DFT results

At the r²SCAN level, Bi2 O3 (No. 167) shows an energy separation between the two highest valence bands of 0.38 eV.
At the r²SCAN level, Ca2 N4 Pa1 Sc1 (No. 10) shows an energy separation between the two highest valence bands of 0.42 eV.
According to r²SCAN+rVV10, Cs1 Na1 O1 (No. 129) has an energy separation between the two highest valence bands of 0.00 eV.
According to r²SCAN+rVV10, Hg3GeTe2F6 (P-3m1) has an energy separation between the two highest valence bands of 0.08 eV.
At the r²SCAN+rVV10 level, orthorhombic AgInSe2 shows an energy separation between the two highest valence bands of 0.02 eV.
At the r²SCAN+rVV10 level, Cl2 F6 Ga2 Pb1 (No. 164) shows an energy separation between the two highest valence bands of 0.00 eV.
According to r²SCAN+rVV10, K1 Na2 Sb1 (No. 225) has an energy separation between the two highest valence bands of 0.00 eV.
According to r²SCAN+rVV10, Ag2 Ca2 S6 U1 (No. 12) has an energy separation between the two highest valence bands of 0.67 eV.
According to r²SCAN, BaCu2F8 (C2) has an energy separation between the two highest valence bands of 0.18 eV.
At the r²SCAN+rVV10 level, F1 I2 La1 (No. 160) shows an energy separation between the two highest valence bands of 0.00 eV.
At the r²SCAN+rVV10 level, F6 I1 Sb1 Se6 (No. 13) shows an energy separation between the two highest valence bands of 0.00 eV.
According to r²SCAN+rVV10, Cl6 Mg2 Pb1 (No. 162) has an energy separation between the two highest valence bands of 0.53 eV.
At the r²SCAN+rVV10 level, C8H24AlGe2P (P-1) shows an energy separation between the two highest valence bands of 0.36 eV.
At the r²SCAN+rVV10 level, Ag1 Au2 Fr1 S2 (No. 12) shows an energy separation between the two highest valence bands of 0.62 eV.
According to r²SCAN, F1 Nb1 O2 (No. 9) has an energy separation between the two highest valence bands of 0.01 eV.
At the r²SCAN level, K2Na2P4O12·2H2O (No. 2) shows an energy separation between the two highest valence bands of 0.00 eV.
According to r²SCAN, kappa-AlF3 has an energy separation between the two highest valence bands of 0.00 eV.
At the r²SCAN+rVV10 level, K2LiScCl6 (P21/c) shows an energy separation between the two highest valence bands of 0.00 eV.
At the r²SCAN+rVV10 level, NaSr2Cd2Sb3 (Pnma) shows an energy separation between the two highest valence bands of 0.00 eV.
At the r²SCAN+rVV10 level, C10H10B2N4 (No. 11) shows an energy separation between the two highest valence bands of 0.00 eV.
According to r²SCAN+rVV10, Be2 F8 Hg1 Tl2 (No. 166) has an energy separation between the two highest valence bands of 0.83 eV.
According to r²SCAN+rVV10, Br3 Cu1 Na1 Tl1 (No. 11) has an energy separation between the two highest valence bands of 0.10 eV.
According to r²SCAN, CsK2Ga9 (I-4m2) has an energy separation between the two highest valence bands of 0.33 eV.
According to r²SCAN, F8 Hg1 Sr1 Zn2 (No. 82) has an energy separation between the two highest valence bands of 0.07 eV.
According to r²SCAN+rVV10, Au1 Cs3 F1 H1 (No. 11) has an energy separation between the two highest valence bands of 0.00 eV.
According to r²SCAN+rVV10, Ce1 Cs2 Li2 Se4 (No. 12) has an energy separation between the two highest valence bands of 0.27 eV.
At the r²SCAN level, K2Mg2Nb4O13 (C2/m) shows an energy separation between the two highest valence bands of 0.01 eV.
At the r²SCAN level, Ac1 Ba2 O5 Tl1 (No. 36) shows an energy separation between the two highest valence bands of 0.00 eV.
According to r²SCAN, Ag2 Al1 S4 Sb1 (No. 1) has an energy separation between the two highest valence bands of 0.33 eV.
At the r²SCAN+rVV10 level, Au3 Bi4 Nd3 (No. 220) shows an energy separation between the two highest valence bands of 0.00 eV.
At the r²SCAN+rVV10 level, C15H13ClO5 (No. 2) shows an energy separation between the two highest valence bands of 0.29 eV.
According to r²SCAN+rVV10, RbGeAs (R3m) has an energy separation between the two highest valence bands of 0.96 eV.